Calculated properties

With r2SCAN + SOC, we obtain for p-type conduction in Ca3(BO3)P in P63/mmc a Seebeck coefficient at 600 K (doping 1e+18 per cm³) of 805 μV/K, a Seebeck coefficient at 600 K (doping 1e+19 per cm³) of 606 μV/K, a Seebeck coefficient at 600 K (doping 1e+20 per cm³) of 408 μV/K and a Seebeck coefficient at 600 K (doping 1e+21 per cm³) of 209 μV/K.

Calculations on p-type conduction in C2H3AgN4 in C2/c with r2SCAN + SOC yield a Seebeck coefficient at 600 K (doping 1e+18 per cm³) of 762 μV/K, a Seebeck coefficient at 600 K (doping 1e+19 per cm³) of 564 μV/K, a Seebeck coefficient at 600 K (doping 1e+20 per cm³) of 365 μV/K and a Seebeck coefficient at 600 K (doping 1e+21 per cm³) of 163 μV/K.

Calculations on free carriers (electrons) in SrC2O4·H2O in P-1 with HSE06 + SOC yield a Seebeck coefficient at 600 K (doping 1e+18 per cm³) of -743 μV/K, a Seebeck coefficient at 600 K (doping 1e+19 per cm³) of -544 μV/K, a Seebeck coefficient at 600 K (doping 1e+20 per cm³) of -346 μV/K and a Seebeck coefficient at 600 K (doping 1e+21 per cm³) of -148 μV/K.

Calculations on free carriers (electrons) in Bi4GeS7 in Cm with HSE06 + SOC yield a Seebeck coefficient at 600 K (doping 1e+18 per cm³) of -406 μV/K, a Seebeck coefficient at 600 K (doping 1e+19 per cm³) of -239 μV/K and a Seebeck coefficient at 600 K (doping 1e+20 per cm³) of -89 μV/K.

Calculations on free carriers (electrons) in BaYCuTe2S in Cmcm with HSE06 + SOC yield a Seebeck coefficient at 600 K (doping 1e+18 per cm³) of -477 μV/K, a Seebeck coefficient at 600 K (doping 1e+19 per cm³) of -282 μV/K and a Seebeck coefficient at 600 K (doping 1e+20 per cm³) of -114 μV/K.

With r2SCAN + SOC, we obtain for p-type conduction in β-strontium imide a Seebeck coefficient at 600 K (doping 1e+18 per cm³) of 683 μV/K, a Seebeck coefficient at 600 K (doping 1e+19 per cm³) of 486 μV/K, a Seebeck coefficient at 600 K (doping 1e+20 per cm³) of 297 μV/K and a Seebeck coefficient at 600 K (doping 1e+21 per cm³) of 144 μV/K.

With r2SCAN + SOC, we obtain for free carriers (electrons) in ZnBe2Se3 in Cc a Seebeck coefficient at 600 K (doping 1e+18 per cm³) of -543 μV/K, a Seebeck coefficient at 600 K (doping 1e+19 per cm³) of -349 μV/K, a Seebeck coefficient at 600 K (doping 1e+20 per cm³) of -179 μV/K and a Seebeck coefficient at 600 K (doping 1e+21 per cm³) of -57 μV/K.

Calculations on p-type conduction in Ba6ZrS8 in Fm-3m with r2SCAN + SOC yield a Seebeck coefficient at 600 K (doping 1e+18 per cm³) of 771 μV/K, a Seebeck coefficient at 600 K (doping 1e+19 per cm³) of 572 μV/K, a Seebeck coefficient at 600 K (doping 1e+20 per cm³) of 374 μV/K and a Seebeck coefficient at 600 K (doping 1e+21 per cm³) of 179 μV/K.

With r2SCAN + SOC, we obtain for free carriers (electrons) in zavaritskite (bismuth oxyfluoride) in P4/nmm a Seebeck coefficient at 600 K (doping 1e+18 per cm³) of -532 μV/K, a Seebeck coefficient at 600 K (doping 1e+19 per cm³) of -335 μV/K, a Seebeck coefficient at 600 K (doping 1e+20 per cm³) of -153 μV/K and a Seebeck coefficient at 600 K (doping 1e+21 per cm³) of -52 μV/K.

With r2SCAN + SOC, we obtain for free carriers (electrons) in YBS3 in P21/c a Seebeck coefficient at 600 K (doping 1e+18 per cm³) of -688 μV/K, a Seebeck coefficient at 600 K (doping 1e+19 per cm³) of -490 μV/K, a Seebeck coefficient at 600 K (doping 1e+20 per cm³) of -297 μV/K and a Seebeck coefficient at 600 K (doping 1e+21 per cm³) of -122 μV/K.

With HSE06 + SOC, we obtain for p-type conduction in Hf3O3N2 in Cmc21 a Seebeck coefficient at 600 K (doping 1e+18 per cm³) of 765 μV/K, a Seebeck coefficient at 600 K (doping 1e+19 per cm³) of 567 μV/K, a Seebeck coefficient at 600 K (doping 1e+20 per cm³) of 369 μV/K and a Seebeck coefficient at 600 K (doping 1e+21 per cm³) of 175 μV/K.

Calculations on free carriers (electrons) in CuAlGeSe4 in I-4 with HSE06 + SOC yield a Seebeck coefficient at 600 K (doping 1e+18 per cm³) of -586 μV/K, a Seebeck coefficient at 600 K (doping 1e+19 per cm³) of -390 μV/K, a Seebeck coefficient at 600 K (doping 1e+20 per cm³) of -205 μV/K and a Seebeck coefficient at 600 K (doping 1e+21 per cm³) of -76 μV/K.

With HSE06 + SOC, we obtain for electrons in Sr3BiN in Pm-3m a Seebeck coefficient at 600 K (doping 1e+18 per cm³) of -491 μV/K, a Seebeck coefficient at 600 K (doping 1e+19 per cm³) of -305 μV/K and a Seebeck coefficient at 600 K (doping 1e+20 per cm³) of -137 μV/K.

Calculations on free carriers (electrons) in NaBaP in P-62m with HSE06 + SOC yield a Seebeck coefficient at 600 K (doping 1e+18 per cm³) of -477 μV/K, a Seebeck coefficient at 600 K (doping 1e+19 per cm³) of -284 μV/K and a Seebeck coefficient at 600 K (doping 1e+20 per cm³) of -123 μV/K.

With r2SCAN + SOC, we obtain for free carriers (electrons) in Ca2HfZrO6 in P21/c a Seebeck coefficient at 600 K (doping 1e+18 per cm³) of -643 μV/K, a Seebeck coefficient at 600 K (doping 1e+19 per cm³) of -447 μV/K, a Seebeck coefficient at 600 K (doping 1e+20 per cm³) of -265 μV/K and a Seebeck coefficient at 600 K (doping 1e+21 per cm³) of -133 μV/K.

With HSE06 + SOC, we obtain for free carriers (electrons) in Hf2ZrPd4Sb4 in I-42m a Seebeck coefficient at 600 K (doping 1e+18 per cm³) of -644 μV/K, a Seebeck coefficient at 600 K (doping 1e+19 per cm³) of -448 μV/K, a Seebeck coefficient at 600 K (doping 1e+20 per cm³) of -265 μV/K and a Seebeck coefficient at 600 K (doping 1e+21 per cm³) of -113 μV/K.